DFT results

Compound  Symmetry  Case  Method  Result
tetragonal FeTi2V  P4/mmm  -  r2SCAN  elastic shear modulus 74.4 GPa; E 191 GPa; negative ratio of transverse to axial strain 0.28; ρ 5.87 g/cm3; inverse volume compressibility 146 GPa; universal anisotropy 0.12
rhombohedral Co3Cu3Ni  R3m  -  PBEsol  mean atomic volume 10.8 Å³/atom
BaCo2N2  P-3m1  -  r2SCAN  max. atomic moment 1.85 μB; magnetic polarization J 0.00 T; magnitude of the spin polarization at the Fermi level 0.00 %; energy of the lowest non-ferromagnetic order relative to the ferromagnetic state -182 meV per magnetic atom
cubic ordered In0.25Al0.75P (110) surface  P-43m  InAlP2-terminated, with P beneath, from the bulk band edges  HSE06  surface ionization potential 6.00 eV
tetragonal CdCeO8V2  I-4m2  -  HSE06  computed smallest direct gap 3.26 eV; computed band gap including spin-orbit coupling 3.16 eV; computed smallest same-k valence-to-conduction gap with SOC 3.16 eV
rhombohedral Mg4Ni5Sb4  R3m  -  r2SCAN  N(EF) including spin-orbit coupling 0.45 per eV per atom
Ti2Sn3O10  Cmm2  (010) surface  r2SCAN+rVV10  surface ionization potential 7.83 eV
tetragonal AuIn2Y3  P4/mmm  -  r2SCAN  electronic DOS at the Fermi energy 0.54 per eV per atom
Rb2TbDyS4  P2/m  -  r2SCAN+rVV10  effective mass of holes in the b direction 0.62 m_0; effective mass of holes in the a direction 0.63 m_0; hole effective mass mh* normal to the (001) plane 4.3 m_0
orthorhombic O6SrTa2  Pnma  -  MS2  formation energy per atom -3.07 eV per atom
orthorhombic MoRu6Sc5  Immm  -  r2SCAN  average partial charge on scandium by Bader partitioning 1.50 e; average partial charge on molybdenum by Bader partitioning 0.61 e; average partial charge on ruthenium by Bader partitioning -1.35 e
triclinic C16H15N3OS  P-1  -  r2SCAN+rVV10 shifted to the HSE06 gap  direct absorption onset at α = 1 μm⁻¹ 4.51 eV; computed absorption onset relative to the band gap 0.06 eV; direct absorption onset at α = 10 μm⁻¹ 4.76 eV; α_dir(589 nm) 0.00 per μm; maximum theoretical PV efficiency for a 0.5-micrometer-thick absorber (direct absorption only) 0.0 %